Calculated properties

According to r2SCAN meta-GGA, CoNb4S8 [P63/mmc] has a magnetic moment of 0.00 Bohr magnetons per atom.